Formula & Symmetry & Case & Functional & Remark & Result \\
\hline
BaLaAgO$_4$ & I4mm & - & DFT (r2SCAN) & - & N(E) within ~0.4 eV of E$_F$ 0.221 states/eV per atom \\
HgPb$_7$ & Fm$\bar{3}$m & - & DFT (r2SCAN) & - & shear modulus of elasticity 7 GPa; Young's modulus E 20 GPa \\
PbZn2SnN4 & Pmn21 & temperature: 300, mass of: Sn, mass: 28.1 & Boltzmann equation in the hybrid HSE06, with Sn's mass set to 28.1 & - & ⟨κ$_l$⟩ (300 K, BTE, HSE06, one element assigned a different mass) 32.95 W m⁻¹ K⁻¹; lattice thermal conductivity along the most conductive direction at 300 K from the Boltzmann transport equation (HSE06, atomic mass of one element changed) 35.13 W m⁻¹ K⁻¹; lattice thermal conductivity along the least conductive direction at 300 K (BTE, HSE06, atomic mass of one element changed) 31.10 W m⁻¹ K⁻¹; lattice thermal conductivity anisotropy ratio κ$_{max}$/κ$_{min}$ at 300 K (BTE, HSE06, one element's mass changed) 1.13; directionally averaged lattice thermal conductivity of the isotopically pure crystal at 300 K from the Boltzmann transport equation using HSE06, with an altered atomic mass for one element 33.77 W m⁻¹ K⁻¹; mean relative phonon linewidth at 300 K (BTE, HSE06, one element's mass changed) 0.72 % \\
CaBi$_2$O$_4$ & C2/m & - & r2SCAN+rVV10 & - & energy separation between the two highest valence bands 0.19 eV \\
WV$_2$Si$_6$ & C222 & - & hybrid DFT (HSE06) & - & N(E) within ~0.2 eV of E$_F$ 0.210 states/eV per atom \\
Ca$_3$SnO (100)/NiF$_2$ (100) junction & - & - & r2SCAN+rVV10 & - & separation work 1.28 J/m²; shortest film–substrate distance 2.14 Å; interface dipole (ID) -3.22 eV \\
K$_3$ScNp$_2$Te$_6$ & C2/m & - & r2SCAN+rVV10 & - & cohesive energy 4.09 eV/atom; density ρ 5.50 g/cm^3; formation energy per atom including spin-orbit coupling -1.400 eV/atom \\
RbAuTe & P6$_3$/mmc & elements: metals & r2SCAN+rVV10 & another defect is cheaper & lowest antisite pair formation energy 2.74 eV \\
Y2FeIrAl4 & Amm2 & - & DFT (r2SCAN) & - & ⟨V$_{Bader}$⟩(Y) 16.0 Å³; ⟨V$_{Bader}$⟩(Fe) 26.5 Å³; ⟨V$_{Bader}$⟩(Ir) 36.7 Å³; ⟨V$_{Bader}$⟩(Al) 13.7 Å³ \\
Ba$_3$Ho$_2$P$_4$S$_{16}$ & Pbcn & - & vdW-DF2 & - & enthalpy of formation -1.27 eV/atom \\
C$_{14}$H$_{10}$O$_6$U & C2/m & - & r2SCAN+rVV10 and r2SCAN & - & hole Fröhlich parameter α$_h$ 3.01; binding energy of the hole polaron 169 meV; effective LO phonon energy ħω_LO 53 meV \\
Li$_2$ZnSiTe$_4$ & I$\bar{4}$ & - & G0W0@r2SCAN & - & G0W0 onset of fast impact ionisation for electrons 6.07 eV; one-shot GW band gap adopted for the impact-ionization rate calculation 2.87 eV; G0W0 electron lifetime at 15 eV above the CBM 0.56 fs \\
ReIr & Pmma & - & DFT (r2SCAN) & - & total magnetic moment per atom 0.00 μB per atom \\
ZrNb3(PO4)6 & R3 & (10-14) surface, ending in O over 3 O, from the bulk band edges & DFT (r2SCAN) & - & conduction band minimum below the vacuum level 6.27 eV \\
K$_6$NiCl$_8$ & Fm$\bar{3}$m & - & r2SCAN+U+rVV10 & - & principal component of the electric field gradient at the potassium site 1.82 ×10²¹ V/m²; (V$_{xx}$ − V$_{yy}$)/V$_{zz}$ at the K site 0.59; K quadrupolar coupling constant C$_Q$ (absolute value) 2.66 MHz; highest nuclear quadrupole resonance frequency of potassium 1.40 MHz; principal component of the electric field gradient at the nickel site 0.00 ×10²¹ V/m² \\
Al2BiAs & I-42d & - & r2SCAN+rVV10 & with spin-orbit coupling & decomposition energy (negative if stable) 64 meV atom⁻¹ \\
In–Sn–W–O glass (17.9 at.% In, 11 at.% Sn, 5.5 at.% W and 65.5 at.% O) & - & - & r2SCAN+rVV10 & a learned potential made the glass & density ρ 6.803 g/cm^3; elastic modulus 103.234 GPa; average number of nearest neighbors per cation 5.691; bond length averaged over all bonds 2.084 Å; formation energy -1.867 eV/atom \\
FeTa$_2$Te$_6$ & C2/m & spin-unpolarized & r2SCAN+rVV10 & - & density ρ 8.40 g/cm^3; cohesive energy 4.29 eV/atom; Fermi-level density of states 0.631 per eV per atom \\
C8H5BrN4 & P-1 & at 3 GPa & r2SCAN+rVV10 & - & cell volume per atom 9.6 Å^3/atom \\
Ca2Cd3ZnO6 & C2 & - & MACE-MPA-0 (machine-learned potential) & - & cell volume per atom 20.1 Å^3/atom \\
BaGaN & Cmcm & - & DFT (r2SCAN) & - & enthalpy of formation -0.64 eV/atom \\
SrMg$_2$WN$_4$ & Pmn2$_1$ & - & r2SCAN + SOC & - & VB spin splitting 0.00 meV; spin splitting Δ$_{CB}$ 0.00 meV \\
ScRh on InGaAs2(001) & - & - & r2SCAN with HSE06 band edges & this method failed its lab check & E$_c$ − E$_F$ at the interface -0.35 eV; E$_F$ − E$_v$ at the interface 0.87 eV \\
Be2SiO4 & R-3 & temperature: 300 & hybrid DFT (HSE06) & - & lattice contribution to the thermal conductivity at 300 K, maximum over all directions (Boltzmann transport, HSE06) 81.30 W m⁻¹ K⁻¹; average lattice thermal conductivity without isotope scattering at 300 K from the Boltzmann transport equation using HSE06 62.15 W m⁻¹ K⁻¹; relative contribution of four-phonon processes to the scattering of heat-carrying modes at 300 K, from the Boltzmann transport equation with HSE06 2.7 %; Λ at κ$_{cum}$/κ$_L$ = 0.5 (HSE06 phonon BTE, 300 K) 171.8 nm; κ$_{lat}$ (a axis, 300 K, HSE06 BTE) 51.81 W m⁻¹ K⁻¹; BTE-calculated LTC along the b axis at 300 K using HSE06 51.81 W m⁻¹ K⁻¹ \\